| compound | space group | method | result |
|---|---|---|---|
| Be7ZnCd2Te10 | C2 | hybrid DFT (HSE06) | calculated minimum direct energy gap 2.78 eV |
| C9H10O2 | P21 | hybrid DFT (HSE06) | calculated minimum direct energy gap 5.09 eV; calculated energy gap including spin-orbit interaction 5.09 eV |
| Ag2Ga2GeO6 | C2/m | hybrid DFT (HSE06) | calculated minimum direct energy gap 2.51 eV; calculated energy gap including spin-orbit interaction 2.43 eV |
| C6H6N4NiS2 | P212121 | hybrid DFT (HSE06) | calculated minimum direct energy gap 3.92 eV |